First-principles data

beta-TeO3 (01-12), a half layer of O termination above O and Te
functional: DFT-r2SCAN
E − E_VBM of occupied surface states: 1.29 eV
half the trace of the surface stress tensor (tensile positive): -0.1 N/m

Ba3TeS2 [P-3m1], (10-10) surface, ending in half a plane of BaTe over BaS
functional: r2SCAN+rVV10
E − E_VBM of occupied surface states: 0.19 eV
half the trace of the surface stress tensor (tensile positive): 0.1 N/m